First-principles data

formula, space group, functional, result
Mo3As7, No. 229, DFT (r2SCAN), energy above hull 82 meV/atom; cohesive energy 3.86 eV/atom; states at Fermi level 0.56 per eV per atom; unenhanced Sommerfeld coefficient 13.1 mJ/(mol K²); density 7.71 g/cm³
MgRuIr2, No. 123, DFT (r2SCAN), energy above hull 86 meV/atom; cohesive energy 5.74 eV/atom; states at Fermi level 0.68 per eV per atom; unenhanced Sommerfeld coefficient 6.44 mJ/(mol K²); density 14.57 g/cm³; formation energy with spin-orbit coupling -0.178 eV/atom
C15 ZrNi2, -, DFT (r2SCAN), energy above hull 56 meV/atom; cohesive energy 5.39 eV/atom; states at Fermi level 0.97 per eV per atom; unenhanced Sommerfeld coefficient 6.87 mJ/(mol K²); density 8.39 g/cm³
CaLa2Rh4Ga3, No. 115, DFT (r2SCAN), energy above hull 60 meV/atom; cohesive energy 4.81 eV/atom; states at Fermi level 0.46 per eV per atom; unenhanced Sommerfeld coefficient 10.9 mJ/(mol K²); density 7.80 g/cm³
Pd2AgGa6, No. 12, DFT (r2SCAN), energy above hull 91 meV/atom; cohesive energy 3.34 eV/atom; states at Fermi level 0.31 per eV per atom; unenhanced Sommerfeld coefficient 6.66 mJ/(mol K²); density 8.12 g/cm³
La4Ru3C5, C2/m, DFT (r2SCAN), energy above hull 77 meV/atom; cohesive energy 6.33 eV/atom; states at Fermi level 0.44 per eV per atom; unenhanced Sommerfeld coefficient 12.4 mJ/(mol K²); density 7.00 g/cm³
ThCo2GeC, No. 63, DFT (r2SCAN), energy above hull 40 meV/atom; cohesive energy 5.75 eV/atom; states at Fermi level 0.54 per eV per atom; unenhanced Sommerfeld coefficient 6.35 mJ/(mol K²); density 9.86 g/cm³; formation energy with spin-orbit coupling -0.377 eV/atom
Yb2Mn12P7, P-6, DFT (r2SCAN), energy above hull 0.0 meV/atom; cohesive energy 3.90 eV/atom; states at Fermi level 0.54 per eV per atom; unenhanced Sommerfeld coefficient 26.7 mJ/(mol K²); density 6.84 g/cm³; formation energy with spin-orbit coupling -0.742 eV/atom